First-principles data

Ga4Pt in Im-3m / r2SCAN / conventional cell volume (Z = 2) 195.6 Å³ / volume per atom 19.56 Å³
NaPF6 in R-3 / r2SCAN / cell volume V (hexagonal axes) 302.2 Å³ / number of atoms in the cell 24
OsCrCa2O6 in R3 / r2SCAN / cell volume (hexagonal axes) 369.0 Å³ / number of atoms in the cell 30 / volume per atom 12.30 Å³
Nb3Sc6Li2NaN12 in Fmm2 / r2SCAN / unit-cell volume (Z = 4) 1068 Å³